Calculated properties

| formula | symmetry | method | result |
|---|---|---|---|
| TiVAlN | P-6m2 | MS2 | cell volume 98.21 Å³; number of formula units Z 2; volume per atom 12.28 Å³ |
| Ni₁₂P₇Yb₂ | P6̄, hexagonal | revPBE | cell volume 265.2 Å³; number of formula units Z 1 |